Simulation summary

Within PET-OMat-S (machine-learned potential), Ca2SnPCl3 (space group P4/mmm, No. 123) is found to have a unit-cell volume (Z = 1) of 191.4 Å³.
ZnGa2GeO6 (space group P4/mmm, No. 123) was studied in DFT-PBEsol, where its unit-cell volume equals 107.3 Å³ and its number of atoms in the cell equals 10.
Within DFT-PBEsol, Ru5Al3 (space group Cmmm, No. 65) is found to have a unit-cell volume of 214.2 Å³ and a number of formula units Z of 2.
Cu2HfI6 (space group P21/c, No. 14) was studied in r2SCAN+rVV10, where its unit-cell volume equals 642.1 Å³ and its number of atoms in the cell equals 18.